Calculations on BaPbCr2O5 (barium lead chromium oxide) (Pca21) with r2SCAN+U yield a largest local moment of 2.42 μ_B, a saturation magnetisation μ_0M_s of 0.00 T and an E(lowest non-FM order) − E(FM) of -25 meV per magnetic atom.